Simulation summary

formula  functional  remark  n (λ = 1550 nm)
a-Ge$_{13}$S$_{49}$Te$_{38}$  r2SCAN with HSE06's shift  a learned potential made the glass  3.102